{"compound": "Cu2CdGeTeS3", "space_group": "Cm", "system": "interstitial H, in the growth that favours it most", "method": "r2SCAN with HSE06 band edges", "ΔEf(q = +1) with the Fermi energy at the VBM [eV]": 0.93, "ΔEf(q = 0) with the Fermi energy at the VBM [eV]": 1.79, "ΔEf(q = -1) with the Fermi energy at the VBM [eV]": 3.01}
{"compound": "Ca2ZnN2", "space_group": "I4/mmm", "system": "N on Zn's site, in the growth that favours it most", "method": "r2SCAN with HSE06 band edges", "remark": "further charges may be stable", "ΔEf(q = +3) with the Fermi energy at the VBM [eV]": 0.46, "ΔEf(q = +2) with the Fermi energy at the VBM [eV]": 0.88, "ΔEf(q = +1) with the Fermi energy at the VBM [eV]": 1.16}